With r²SCAN with HSE06 band edges, we obtain for C on O's site in Ag2PO3F [C2/c] (site 8f at 0.18 0.34 0.32) a (1+/0) thermodynamic transition level above the valence band edge of 0.98 eV, a (1+/0) thermodynamic transition level below the conduction band edge of 1.69 eV, a (0/1−) thermodynamic transition level above the valence band edge of 1.85 eV, a (0/1−) thermodynamic transition level below the conduction band edge of 0.82 eV, a (1−/2−) thermodynamic transition level above the valence band edge of 2.58 eV and a (1−/2−) thermodynamic transition level below the conduction band edge of 0.09 eV. Calculations on a Sn-on-Sb substitution in Ge3Sb2O9 [P6_3/m] with HSE06 yield a (1+/0) thermodynamic transition level above the valence band edge of 1.01 eV, a (1+/0) thermodynamic transition level below the conduction band edge of 3.47 eV, a (0/1−) thermodynamic transition level above the valence band edge of 1.75 eV and a (0/1−) thermodynamic transition level below the conduction band edge of 2.72 eV.